crystal  space group  method  remark  result
BGaPSb  Pmm2, orthorhombic  PET-OMAD-S (machine-learned potential)  doubtful: it relaxed to a cell whose proportions differ from the given one's by over 8%  cell volume 74.61 Å³; number of atoms in the cell 4; volume per atom 18.65 Å³
BiSbSe$_2$Te  P2$_1$/m, monoclinic  BEEF-vdW  -  cell volume V (10 atoms) 333.8 Å³; volume per atom 33.38 Å³
HfN$_8$PbSi$_4$  R3m, rhombohedral  GGA-PBEsol  -  volume of the conventional unit cell (hexagonal axes, 42 atoms) 441.7 Å³
O$_9$RuSr$_3$Zr$_2$  P4/mmm, tetragonal  MACE-MPA-0 (machine-learned potential)  -  cell volume V 212.2 Å³; number of formula units Z 1; volume per atom 14.14 Å³
ordered KCuSe$_{0.5}$S$_{0.5}$  C2/m, monoclinic  HSE  -  volume of the unit cell (24 atoms) 560.4 Å³
GeSSe  I212121  r²SCAN  -  cell volume V (Z = 4) 313.9 Å³
AgPt  Fddd, orthorhombic  GGA-PBEsol  -  cell volume 251.4 Å³; number of atoms in the cell 16
Au$_2$Ni$_7$  P$\bar{6}$2m, hexagonal  EAM (force field)  -  unit-cell volume (Z = 1) 113.2 Å³
Mo$_8$Si$_{15}$  I4/mmm, tetragonal  r²SCAN  -  volume of the conventional unit cell 616.9 Å³; number of atoms in the cell 46
CaSb$_2$Sr$_2$  Cmc2$_1$, orthorhombic  PET-OMat-S (machine-learned potential)  -  unit cell volume 761.6 Å³; number of formula units Z 4; volume per atom 38.08 Å³
In$_6$NiY  P4/mmm, tetragonal  r²SCAN  -  conventional cell volume (Z = 1) 189.1 Å³
Cu$_3$PbS$_2$Se$_2$  Fmm2, orthorhombic  SevenNet-l3i5 (machine-learned potential)  -  cell volume 702.4 Å³; number of formula units Z 4; volume per atom 21.95 Å³